First-principles data

We ran Stillinger-Weber (force field) on trigonal Cd3Hg2Zn3S8 (space group P3m1) ((0001)-plane biaxial strain: -1%) and found that its energy relative to the unstrained cell is 2.086 meV/atom and its mean in-plane stress, positive in tension is -1.480 GPa. We ran rVV10 on rhombohedral ScAlSb2S6 (space group R3m) and found that its lowest optical phonon at the zone centre (negative if imaginary) is 20.10 cm⁻¹.